DFT results

With r²SCAN+rVV10, we obtain for MnNb7S4 (P4mm) a volume of the unit cell of 201.2 Å³ and a number of atoms in the cell of 12.
Calculations on CaF2 (P4/nmm) with PBE yield a volume of the unit cell of 80.34 Å³, a number of formula units Z of 2 and a volume per atom of 13.39 Å³.
With r2SCAN, we obtain for FeNi5P (P4/mmm) a volume of the unit cell (Z = 1) of 78.47 Å³ and a volume per atom of 11.21 Å³.
Calculations on YFe6Al6 (Immm) with r2SCAN yield a volume of the unit cell (Z = 2) of 368.9 Å³ and a volume per atom of 14.19 Å³.
Calculations on rhombohedral Cd5SSeTe3 (R3m, #160) with BEEF-vdW yield a volume of the unit cell (hexagonal axes) of 1013 Å³, a number of formula units Z of 3 and a volume per atom of 33.77 Å³.
With PBEsol, we obtain for ZrGe<sub>2</sub>SiO<sub>8</sub> (C2) a volume of the unit cell of 406.1 Å³, a number of atoms in the cell of 24 and a volume per atom of 16.92 Å³.
Calculations on BaIn<sub>2</sub>PbCl<sub>6</sub> (R3) with PBEsol yield a volume of the unit cell (hexagonal axes, Z = 3) of 1021 Å³.
Calculations on LaPt2Si (Cmcm) with r2SCAN yield a volume of the unit cell of 319.8 Å³ and a number of formula units Z of 4.
With r2SCAN, we obtain for HfCuIn (Immm) a volume of the unit cell of 219.4 Å³ and a number of formula units Z of 4.
With r2SCAN, we obtain for LaNiCuSn<sub>2</sub> (P4/nmm) a volume of the unit cell of 207.9 Å³ and a number of formula units Z of 2.
With r²SCAN+D3(BJ), we obtain for Pt2Pd7 (P-31m) a volume of the unit cell (Z = 1) of 132.5 Å³.
Calculations on LiCuSnS<sub>3</sub> (P2<sub>1</sub>/m) with r2SCAN yield a volume of the unit cell of 233.3 Å³, a number of atoms in the cell of 12 and a volume per atom of 19.44 Å³.